Computed values

Calculations on BaCaGeS4 [P2_1/m] with HSE06 with spin-orbit coupling where it matters, at 300 K yield a density-of-states mass of the electrons in HSE06 of 0.82 mₑ.